Compound & Symmetry & Functional & Total magnetic moment per formula unit [μB] \\
\hline
BiTl2Ba5 & I4/mcm & r2SCAN+rVV10 & 0.86 \\